DFT results

Within HSE06 + spin-orbit coupling, mobile electrons in TlCuPS3 (space group P21/c) is found to have a (S²σ/τ)_max at T = 300 K of 5.2 ×10¹⁰ W/(m K² s), a (S²σ/τ)_max at T = 600 K of 13 ×10¹⁰ W/(m K² s) and a (S²σ/τ)_max at T = 900 K of 21 ×10¹⁰ W/(m K² s).

Within r2SCAN+rVV10 shifted to the HSE06 gap, Ba3V2S8 (space group R-3m) is found to have a theoretical onset energy in excess of the band gap Eg of 0.25 eV, a threshold energy for direct absorption of 10 per micrometer of 2.43 eV, a linear absorption coefficient (direct transitions, 589 nm) of 0.00 per μm and an ideal PCE at 0.5 μm absorber thickness (direct transitions only) of 13.1 %.

the Gd3Si5/Ge(001) metal-semiconductor junction was studied in DFT-r2SCAN, where its energy per unit interface area equals -0.21 J/m².

HfMo2O8 (space group P-3m1) was studied in vdW-DF (remark: doubtful: it relaxed to a cell whose proportions differ from the given one's by over 8%), where its average volume per atom equals 16.3 Å³/atom.

Dy2CdGe4O12 (space group P-1) was studied in DFT-HSE06 (remark: 4f levels left out), where its theoretical E_gap equals 4.67 eV.

Within DFT-r2SCAN, ordered Ge0.75Sn0.25 (space group R3m) (remark: metallic, and in good metals electrons carry most of the heat; the lattice part leaves out scattering by electrons, so may be too high) is found to have a lowest optical-branch frequency at the BZ center (negative for an imaginary mode) of 53.43 cm⁻¹, a lattice thermal conductivity (κxx + κyy + κzz)/3 at 300 K of 28.51 W m⁻¹ K⁻¹, a lattice thermal conductivity perpendicular to the c axis at 300 K of 29.90 W m⁻¹ K⁻¹, a phonon thermal conductivity along the c-axis at 300 K of 25.75 W m⁻¹ K⁻¹ and a lattice thermal conductivity (κxx + κyy + κzz)/3 at 300 K with one isotope per element of 31.52 W m⁻¹ K⁻¹.

The (131) surface of ScIn2 (space group Cmmm) was studied in RPBE, where its RPBE adsorption energy of H equals -0.48 eV.

BaBS3 (space group P1) was studied in DFT-r2SCAN, where its κph,a (300 K, r2SCAN BTE) equals 0.56 W m⁻¹ K⁻¹, its b-axis κl at T = 300 K obtained by solving the BTE with the r²SCAN functional equals 0.60 W m⁻¹ K⁻¹, its lattice thermal conductivity κL in the c direction at 300 K from the phonon BTE with the r2SCAN functional equals 0.55 W m⁻¹ K⁻¹, its phonon mean free path at which the normalized cumulative κL reaches 0.5 (BTE with r2SCAN, T = 300 K) equals 12.6 nm, its average LTC at 300 K excluding isotope scattering, from r2SCAN Boltzmann transport calculations equals 0.59 W m⁻¹ K⁻¹ and its fractional four-phonon contribution to the inverse lifetime of heat-carrying phonons at 300 K from Boltzmann transport theory at the r2SCAN level equals 20.0 %.

Within DFT-r2SCAN, ScZr3Pt2 (space group Pmc21) is found to have a real part of the dielectric constant at a wavelength of 633 nm of 1.4 and an imaginary part of the relative permittivity at 633 nm of 18.

Within r2SCAN+U, CaFeO(AsO4) (space group P212121) is found to have a distance to the convex hull of 49 meV atom⁻¹ and a ρ of 4.15 g/cm3.

Within DFT-r2SCAN, Li2CdTiO4 (space group I-42m) is found to have a ΔEf of -2.41 eV atom⁻¹.

petedunnite (CaZnSi2O6) was studied in r2SCAN with HSE06 band edges (remark: only lower bounds), where its p-type doping limit above the VBM equals 1.26 eV and its n-type Fermi-level limit below the conduction band edge equals 1.65 eV.

Within r2SCAN+U, Ra3EuTa2O9 (space group P-3m1) is found to have an average spin moment per Eu atom including induced moments of 6.99 Bohr magnetons.

Within DFT-r2SCAN, the (100) surface of GaAlTeO6 (space group P42nm) (3 O termination above GaAlTe) is found to have a theoretical electronic band gap of the surface of 1.88 eV.

the TaN(11-20) (P-62m)/tetragonal AlInAs2(001) [zincblende (100)] interface was studied in r2SCAN+rVV10, where its shortest nearest-neighbour distance across the interface equals 2.19 Å.

Within r2SCAN with HSE06 band edges, F on O's site in Tm2Ti2O7 (space group Fd-3m) (site 48f at 0.42 0.12 0.12, in the growth that favours it most) (remark: further charges may be stable) is found to have a formation energy (EF = Eg/2) of -0.77 eV.